TaNb<sub>5</sub>Mo<sub>6</sub> (Immm) was studied in r²SCAN (remark: metallic, and in good metals electrons carry most of the heat), where its bulk-to-shear modulus ratio equals 2.93, its longitudinal wave speed c<sub>L</sub> equals 5.73 km/s, its v<sub>t</sub> equals 2.78 km/s, its average speed of sound equals 3.12 km/s, its Debye temperature equals 364 K and its κ<sub>L</sub>,min equals 0.96 W/(m K).

Hg<sub>3</sub>GeO<sub>2</sub>F<sub>6</sub> (P-3m1) was studied in HSE06+D3, where its computed smallest direct gap equals 3.59 eV, its computed band gap with SOC equals 3.46 eV, its ρ<sub>calc</sub> equals 6.90 g/cm3 and its E<sub>compound</sub> − E<sub>competing</sub> phases equals -75 meV/atom.